{"formula": "Co6NiPt", "sg": "Fm-3m", "case": "(331) surface", "xc": "r²SCAN", "E_surf [J/m2]": 2.40}
{"formula": "β-Al2TiO5", "sg": "Cmcm", "xc": "r²SCAN", "density [g/cc]": 3.72, "energy relative to competing phases [meV per atom]": 23, "cohesive energy (E_coh) [eV/atom]": 6.55, "measured": "density 3.67 g/cm³ (orthorhombic, 298 K)"}
{"formula": "Ca2GeN2", "sg": "#135", "xc": "r²SCAN", "shear modulus μ [GPa]": 60.1, "elastic modulus [GPa]": 146, "ν": 0.22, "density [g/cc]": 3.85, "bulk modulus B [GPa]": 86.1, "universal elastic anisotropy index": 0.01}
{"formula": "Ta3S2", "sg": "#39", "xc": "r²SCAN", "DOS at the Fermi level [per eV per atom]": 0.071}
{"formula": "Ga3Pt12Fe", "sg": "#123", "xc": "r²SCAN", "V_zz(Fe) [×10²¹ V/m²]": -0.78, "Fe-site field-gradient asymmetry parameter": 0.13}
{"formula": "monoclinic ZrO2", "case": "Ti-Si pair (Ti_{Zr}–Si_{Zr})", "xc": "HSE", "remark": "the host may rearrange around Si_Zr–Ti_Zr(+2)", "transition level ε(2+/+) measured from the VBM [eV]": 0.35, "transition level ε(2+/+) measured down from the CBM [eV]": 4.85}
{"formula": "ZrAgTlSeS2", "sg": "#11", "xc": "r²SCAN", "hole effective mass along b [m0]": 0.36, "hole effective mass at 2° from [101] [m0]": 1.4, "hole effective mass at 6° from [10−1] [m0]": 31}
{"formula": "NaCl-type BaPo", "xc": "r²SCAN+rVV10", "energy above hull (E_hull) [meV per atom]": 0.0, "cohesive energy (E_coh) [eV/atom]": 4.20, "density [g/cc]": 6.30, "SOC-corrected formation energy [eV/atom]": -1.765, "measured": "density 6.3 g/cm³ (halite type)"}